FeNi2Ta (P4/mmm) was studied in EAM (force field), where its unit cell volume equals 48.12 Å³, its number of formula units Z equals 1 and its volume per atom equals 12.03 Å³.
Within r2SCAN+rVV10, Cs2Te3 (Immm) is found to have a unit cell volume of 428.2 Å³ and a number of formula units Z of 2.
MgRuSb (P4/nmm) was studied in r2SCAN, where its unit cell volume equals 117.3 Å³ and its number of formula units Z equals 2.
Within PET-OMat-S (machine-learned potential), Mn2P (I4/mcm) is found to have a unit cell volume of 132.3 Å³ and a number of atoms in the cell of 12.
Within LDA, AlNi3 (Fm-3m) is found to have a unit cell volume of 169.8 Å³ and a number of formula units Z of 4.
Within MACE-MPA-0 (machine-learned potential), MnTe2Zn (R3m) (remark: not the ground state) is found to have a unit cell volume (hexagonal axes) of 376.8 Å³ and a number of atoms in the cell of 12.
Within PBEsol, Ir2PdPtO8 (Immm) is found to have a unit cell volume of 256.4 Å³ and a number of formula units Z of 2.
Within PBEsol, AgAl4 (P-6m2) is found to have a unit cell volume of 163.7 Å³, a number of atoms in the cell of 10 and a volume per atom of 16.37 Å³.
HgLiO4P (P-42_1m) was studied in r2SCANh, where its unit cell volume equals 170.4 Å³ and its number of formula units Z equals 2.
Cu2La2O5 (C2/c) was studied in r2SCAN+U, where its unit cell volume (108 atoms) equals 1400 Å³.
YCuP2 (I-4m2) was studied in LDA, where its unit cell volume equals 133.1 Å³ and its number of atoms in the cell equals 8.
Within MACE-MPA-0 (machine-learned potential), Al2PSb (P-4m2) is found to have a unit cell volume of 98.99 Å³ and a number of formula units Z of 1.
KNa2O2Pt (Pnnm) was studied in r2SCAN, where its unit cell volume (Z = 2) equals 214.6 Å³.
Ba4Cu3Si20 clathrate was studied in r2SCAN, where its unit cell volume (Z = 2) equals 1106 Å³ and its volume per atom equals 20.49 Å³.
Within r2SCAN, Ga3BP3Sb (Amm2) is found to have a unit cell volume of 315.8 Å³, a number of formula units Z of 2 and a volume per atom of 19.74 Å³.
Within r2SCAN+U, Al2O4V (R-3m) is found to have a unit cell volume (hexagonal axes, Z = 3) of 224.5 Å³ and a volume per atom of 10.69 Å³.